DFT results

[r2SCAN+SOC] wurtzite CdSe, conduction-band electrons: Seebeck coefficient at 900 K and a carrier concentration of 1e+18 cm⁻³ = -355 μV/K, Seebeck coefficient at 900 K and a carrier concentration of 1e+19 cm⁻³ = -174 μV/K
[r2SCAN meta-GGA] YPtSn (P-62m): maximum ρλ over the transport axes = 50.3 ×10⁻¹⁶ Ω m²